formula	symmetry	case	theory	result
LiIr	P-6m2	-	SCAN	N(E) within ~0.2 eV of EF 0.619 states/eV per atom
rock-salt LaS	-	biaxial ε∥ = -2%, (001) plane	optB88-vdW	N(E) within ~0.2 eV of EF 0.471 states/eV per atom; Fermi velocity averaged over the Fermi surface 8.426 10⁵ m/s; strain energy 15.22 meV/atom; mean in-plane normal stress in the tension-positive convention -5.059 GPa